Crystal; Symmetry; Functional; Remark; Magnetic moment per formula unit [μB]
Ho3Pt2; P4/mbm, No. 127; r2SCAN meta-GGA; 4f moments left out; 0.00
DyAu2Al2; P4/nmm, No. 129; DFT-LDA; other calculations of this phase find no net moment; 4.67
SrCaSnS4; Ama2, No. 40; r2SCAN+rVV10; -; 0.00
ZnIn2SiP4; I-4; r2SCAN+rVV10; -; 0.00
BaPdIn3; Cmcm, No. 63; r2SCAN meta-GGA; -; 0.00
brandtite (Ca2Mn(AsO4)2·2H2O); -; r2SCAN+U+rVV10; -; 0.00
NaNi2As2; R-3; r2SCAN+rVV10; -; 0.00
Tl2SrO4; Pnma, No. 62; HSE06 hybrid DFT; -; 0.00
Sc4GaTe; P4/nmm; r2SCAN+rVV10; the magnetic order is undecided; 0.38
Mn2FeAl3; P4/mmm, No. 123; v2-sregTM; -; 4.25
LaCuSnS3; Pmmn, No. 59; GGA-PBEsol; -; 0.00
V2Si2O7; P-1, No. 2; r2SCAN meta-GGA; -; 0.00
Y2Cr2C3; C2/m; r2SCAN meta-GGA; -; 0.00
Ba8AgGe2; C2/m, No. 12; r2SCAN meta-GGA; -; 1.49
BaCrSn2F8; P-1, No. 2; r2SCAN+U+rVV10; -; 0.00
La3AlSi2; Pnma; r2SCAN+rVV10; the magnetic order is undecided; 0.00
Fe4CoB2P; I4/mcm, No. 140; r2SCAN meta-GGA; -; 9.38
Cu2MnSnS4; Fmm2, No. 42; AM05; -; 0.00
Na2Ba2Te3; R-3m, No. 166; GGA-PBE; -; 0.00
K2ZnV2O7; P-421m, No. 113; r2SCAN+U; -; 0.00
MgF2; Pnma; GGA-PBE; -; 0.00
CuCd2Mn3O8; P-1, No. 2; r2SCAN meta-GGA; -; 10.00
Mn12Si5; R32, No. 155; r2SCAN meta-GGA; another spin order may be lower; 37.92
Ti2InB2; P63/mmc, No. 194; r2SCAN meta-GGA; -; 0.00